| formula | symmetry | system | method | remark | result |
|---|---|---|---|---|---|
| MoAu3Ni | C2/c | - | DFT (r2SCAN) | - | density of states N(E) averaged over approximately E_F ± 0.2 eV 0.801 states/eV per atom |
| YScCuAg | F-43m | on the lattice of YScAuAg | hybrid DFT (HSE06) | - | density of states N(E) averaged over approximately E_F ± 0.2 eV 0.530 states/eV per atom; average band velocity magnitude at E_F 5.857 10⁵ m/s |
| Cu3AsS4 | P-43m | (001)-plane biaxial strain: -2.4%, cell clamped out of plane | DFT (r2SCAN) | - | density of states N(E) averaged over approximately E_F ± 0.2 eV 0.208 states/eV per atom; strain energy 12.79 meV per atom; average in-plane stress (tensile positive) -4.563 GPa |
| rocksalt YSe | - | - | DFT (r2SCAN) | - | density of states N(E) averaged over approximately E_F ± 0.2 eV 0.492 states/eV per atom; average band velocity magnitude at E_F 8.553 10⁵ m/s |
| Nb | Im-3m | (110)-plane biaxial strain: +1.6%, cell clamped out of plane | optB88-vdW | - | density of states N(E) averaged over approximately E_F ± 0.2 eV 1.676 states/eV per atom; average band velocity magnitude at E_F 5.199 10⁵ m/s; strain energy 9.953 meV per atom; average in-plane stress (tensile positive) 5.365 GPa |
| B20 NiSi | P213 | (001) surface, 4.5 Å film | DFT (r2SCAN) | doubtful | density of states N(E) averaged over approximately E_F ± 0.2 eV 0.396 states/eV per atom |
| BaCaPt | P4/nmm | - | DFT (PBEsol) | doubtful | density of states N(E) averaged over approximately E_F ± 0.2 eV 0.536 states/eV per atom |
| Nb7V | I4/mmm | - | hybrid DFT (HSE06) | - | density of states N(E) averaged over approximately E_F ± 0.2 eV 1.208 states/eV per atom |
| MnFe (11-20) surface | P-6m2 | 4.9 Å thick | PBEsol+SOC | doubtful | density of states N(E) averaged over approximately E_F ± 0.2 eV 1.208 states/eV per atom; maximum local spin moment 2.769 μB; highest atom-resolved orbital moment m_L in absolute value 0.057 μB |
| CaFeIrGe2 | I-4m2 | - | hybrid DFT (HSE06) | - | density of states N(E) averaged over approximately E_F ± 0.2 eV 0.287 states/eV per atom; spin polarisation in the vicinity of the Fermi level 17.26 %; maximum local spin moment 3.202 μB |
| Sr2CaRuO6 | I4/m | - | DFT (r2SCAN) | - | density of states N(E) averaged over approximately E_F ± 0.2 eV 0.313 states/eV per atom; spin polarisation in the vicinity of the Fermi level 99.99 %; maximum local spin moment 1.207 μB |
| TiNi2Cu | Pmmn | - | AM05 | - | density of states N(E) averaged over approximately E_F ± 0.2 eV 0.548 states/eV per atom |
| NbCr2Se5S | Cm | - | rev-vdW-DF2 | - | density of states N(E) averaged over approximately E_F ± 0.2 eV 0.467 states/eV per atom; spin polarisation in the vicinity of the Fermi level 28.69 %; maximum local spin moment 2.486 μB |
| Rh5Pt | Cmmm | - | DFT-LDA | - | density of states N(E) averaged over approximately E_F ± 0.2 eV 1.446 states/eV per atom |
| Cd2Sn2STe3 | P4mm | on the lattice of Pb2Sn2STe3 | LDA (VWN) | - | density of states N(E) averaged over approximately E_F ± 0.2 eV 0.276 states/eV per atom |
| Ni3In2Se2 shandite | - | - | r2SCAN+rVV10 | - | density of states N(E) averaged over approximately E_F ± 0.2 eV 0.503 states/eV per atom |
| NiAu2In | - | slab model of the (100) surface, film thickness ca. 8 Å, Miller indices {110} in the underlying tetragonal lattice, Ag substitution at the outermost In positions | vdW-DF-C09 | doubtful | density of states N(E) averaged over approximately E_F ± 0.2 eV 0.528 states/eV per atom |
| VPd2NiGe2 (100) surface | P21/m | 12.4 Å thick | DFT-LDA | - | density of states N(E) averaged over approximately E_F ± 0.2 eV 0.716 states/eV per atom |
| Hf2NiSi2 | C2/m | under biaxial strain of -1.2% in the (001) plane | HSE12s | - | density of states N(E) averaged over approximately E_F ± 0.2 eV 0.400 states/eV per atom; strain energy 4.605 meV per atom; average in-plane stress (tensile positive) -4.101 GPa |
| CaPtAgGe2 | F222 | fixed SrPtAgGe2 cell | DFT (r2SCAN) | - | density of states N(E) averaged over approximately E_F ± 0.2 eV 0.446 states/eV per atom |
| VIr5 | P4/mmm | - | WC | - | density of states N(E) averaged over approximately E_F ± 0.2 eV 0.886 states/eV per atom |
| Zr3NiCu2Al3 (10-10) surface | P-62m | 16.9 Å thick | DFT-LDA | - | density of states N(E) averaged over approximately E_F ± 0.2 eV 0.684 states/eV per atom |
| Cs2PbSi | Cmcm | - | DFT (PBEsol) | - | density of states N(E) averaged over approximately E_F ± 0.2 eV 0.726 states/eV per atom |
| V4W3 | I4/mmm | +3.6% shear strain between [110] and [001] | N12 | - | density of states N(E) averaged over approximately E_F ± 0.2 eV 1.002 states/eV per atom |